Within AFQMC on cohesion (with the RPA's size correction), LiPN2 [P4_12_12] is found to have an AFQMC cohesive energy of 4.63 eV per atom and a correlation share of E_coh of 45 %.

BaSiTeO6 [P312] was studied in AFQMC on cohesion (with the RPA's size correction), where its AFQMC cohesive energy equals 5.15 eV per atom and its correlation share of E_coh equals 44 %.